Calculated properties

| Crystal | Space group | Theory | Result |
|---|---|---|---|
| AgClO2Sr2 | R-3m, rhombohedral | r2SCAN+rVV10 | volume of the unit cell (hexagonal axes) 392.6 Å³; number of formula units Z 3 |
| O8TaTi3 | Pmmm, orthorhombic | PBEsol | unit-cell volume 128.8 Å³; number of formula units Z 1 |
| Mg2NiO4 | Cmmm, orthorhombic | r2SCAN | unit-cell volume (14 atoms) 139.3 Å³ |
| antiperovskite CCdNi3 | Pm-3m, cubic | r2SCAN | unit cell volume 55.95 Å³; number of atoms in the cell 5 |